Simulation summary

crystal, space group, theory, remark, result
α-B2O3, P3121, r2SCAN, -, electronic permittivity 2.74
TaO2F, Imma, r2SCAN, has imaginary modes, electronic permittivity 3.93; refractive index 1.98; birefringence 0.349; reflectance below the gap 0.108; electronic polarisability 7.15 Å³ per formula unit; highest polar longitudinal frequency 1081 cm-1